Within DFT (PBEsol), KSbS2 (P2_1/c, No. 14) is found to have a heat of formation of -0.71 eV/atom.

Zr4PtZn (Cmmm) was studied in TM (remark: doubtful: it includes the strain energy of another functional's geometry), where its heat of formation equals -0.42 eV/atom.

Within rVV10, Mo2Ti2S5Se3 (P3m1, No. 156) is found to have a heat of formation of -0.98 eV/atom.

Mg6Ba2Si2Ge (Cm, No. 8) was studied in PET-OMat-S (machine-learned potential), where its heat of formation equals -0.26 eV/atom.

Within DFT (r2SCAN), Y8GeSe4S3 (R-3m, No. 166) is found to have a heat of formation of -2.04 eV/atom.

Within r2SCAN+U, a random alloy of ZnV1.25Al0.75O4 (I41/a) is found to have a heat of formation of -2.57 eV/atom.

Co2RuW2Si4 (P3m1, No. 156) was studied in OFR2, where its heat of formation equals -0.24 eV/atom.

NbKTe2 (R-3m, No. 166) was studied in DFT (r2SCAN), where its heat of formation equals -0.71 eV/atom.